First-principles data

At the r2SCAN+U level, Pr₄Co₃O₁₀ in P2₁/c, no. 14 shows a volume of the unit cell of 418.9 Å³ and a number of atoms in the cell of 34. At the LDA level, Zn₂AsBr in R3m, no. 160 shows a unit cell volume (hexagonal axes, Z = 3) of 285.7 Å³. According to r2SCAN+U, MoO(AsO₄) in P4/n, no. 85 has a volume of the unit cell (14 atoms) of 171.9 Å³. At the r2SCAN level, Sr2IrNbO6 in C2/m shows a unit cell volume of 252.2 Å³ and a number of formula units Z of 2. According to PBEsol, MgZn₃O₄ in Pm, no. 6 has a unit-cell volume of 94.86 Å³, a number of formula units Z of 1 and a volume per atom of 11.86 Å³. According to r2SCAN+rVV10, AuNiSn in P6̄2m, no. 189 has a unit cell volume (Z = 3) of 149.3 Å³. According to PBEsol, In₂GaP₃ in P3m1, no. 156 has a unit cell volume of 141.6 Å³ and a number of formula units Z of 1. At the SevenNet-0 (machine-learned potential) level, MnFe₂Ni₉ in P3̄m1, no. 164 shows a unit cell volume (12 atoms) of 133.5 Å³ and a volume per atom of 11.12 Å³. At the PBEsol level, BaSrCuGe in R3m, no. 160 shows a volume of the conventional unit cell (hexagonal axes) of 404.9 Å³ and a number of atoms in the cell of 12. According to r2SCAN, LiAgSe in P1, no. 1 has a unit cell volume (Z = 6) of 355.5 Å³. According to PBEsol, BaFe₂Ga₅ in C2/m, no. 12 has a volume of the conventional unit cell of 290.4 Å³ and a number of atoms in the cell of 16. According to r2SCAN, Cu₂CdTiTe₄ in I4̄2m, no. 121 has a volume of the conventional unit cell (Z = 2) of 463.6 Å³. At the SevenNet-l3i5 (machine-learned potential) level, Nb2MoCo9 in R3m shows a conventional cell volume (hexagonal axes) of 429.9 Å³ and a number of formula units Z of 3. At the rMS-RPBEl level, strontium disulfide (SrS₂) in I4/mcm, no. 140 shows a volume of the unit cell (12 atoms) of 301.6 Å³. According to r2SCAN, Ta₂NbWB₄ in Amm2, no. 38 has a unit cell volume (16 atoms) of 176.3 Å³ and a volume per atom of 11.02 Å³. At the SevenNet-l3i5+D3(BJ) (machine-learned potential) level, Sr₃CaS₄ in Pm3̄m, no. 221 shows a conventional cell volume (8 atoms) of 206.9 Å³. According to PBEsol, Sc₄Pt₂AuAg in R3̄m, no. 166 has a unit cell volume (hexagonal axes) of 434.9 Å³ and a number of formula units Z of 3. At the r2SCAN+D3(BJ) level, zinc-blende ZnS in F-43m shows a cell volume V (8 atoms) of 153.1 Å³. According to PET-OMAD-S (machine-learned potential), TaNbN₂ in P2/m, no. 10 has a unit cell volume (12 atoms) of 126.0 Å³. According to HSE06, HfNbGe₂ in R3̄m, no. 166 has a unit cell volume (hexagonal axes) of 224.7 Å³ and a number of formula units Z of 3. According to MACE-MPA-0 (machine-learned potential), Zr₆CO₂ in P3̄1m, no. 162 has a conventional cell volume of 148.2 Å³, a number of formula units Z of 1 and a volume per atom of 16.47 Å³. According to r2SCAN, CrVO4-type gallium orthophosphate has a volume of the unit cell (Z = 4) of 247.2 Å³ and a volume per atom of 10.30 Å³. According to HSE06+D3, zirconium trisulfide (ZrS₃) in P2₁/m, no. 11 has a volume of the unit cell (8 atoms) of 158.2 Å³ and a volume per atom of 19.77 Å³. According to rMS-RPBEl, CrRePt₆ in P4/mmm, no. 123 has a unit-cell volume (8 atoms) of 118.1 Å³ and a volume per atom of 14.76 Å³. At the PBE level, In₃GaAl₄P₆As₂ in Cm, no. 8 shows a unit cell volume of 751.2 Å³, a number of formula units Z of 2 and a volume per atom of 23.47 Å³. At the BEEF-vdW level, Pd₇Cu₂ in C2/m, no. 12 shows a unit cell volume of 271.3 Å³ and a number of formula units Z of 2. At the r2SCAN+rVV10 level, Li₃LuI₆ in C2, no. 5 shows a unit cell volume of 645.6 Å³ and a number of formula units Z of 2. According to PBEsol, MgRhSi in P6̄2m, no. 189 has a volume of the conventional unit cell (Z = 3) of 135.4 Å³. According to r2SCAN+rVV10, Cs₂ZnTe₂ in Ibam, no. 72 has a conventional cell volume (Z = 4) of 838.0 Å³. At the r2SCAN level, cadmium thiogallate (CdGa₂S₄) in P4̄2m, no. 111 shows a conventional cell volume of 159.3 Å³, a number of atoms in the cell of 7 and a volume per atom of 22.75 Å³. According to PBEsol, SmInSe₂ in R3̄m, no. 166 has a unit cell volume (hexagonal axes) of 330.8 Å³ and a number of formula units Z of 3. At the PBEsol level, RuNiGaAl in Pmmm, no. 47 shows a unit-cell volume (4 atoms) of 50.18 Å³.